We ran DFT (r2SCAN) on KNa2LaI6 (#146) and found that its unit cell volume (hexagonal axes) is 1309 Å³ and its number of formula units Z is 3.
When Na2Pt4Se3S3 (Cm) is calculated with MACE-MPA-0 (machine-learned potential), the unit cell volume (24 atoms) is 530.1 Å³.
We ran DFT (r2SCAN) on MgRh3In2 (#164) and found that its unit cell volume is 95.21 Å³ and its number of formula units Z is 1.
When Hf5ZrC4N2 (#12) is calculated with SevenNet-l3i5 (machine-learned potential), the unit cell volume is 298.2 Å³ and the number of atoms in the cell is 24.
We ran HSE06+D3 on Sr2CuO2Br2 (#139) and found that its unit cell volume (Z = 2) is 260.4 Å³.
We ran DFT (PBE) on WCu (#129) and found that its unit cell volume (Z = 2) is 57.60 Å³ and its volume per atom is 14.40 Å³.
When Na2LiSb (#194) is calculated with hybrid DFT (HSE06), the unit cell volume is 205.9 Å³ and the number of formula units Z is 2.
When CuIn2BiSe2 (#119) is calculated with hybrid DFT (HSE06), the unit cell volume (Z = 2) is 348.0 Å³.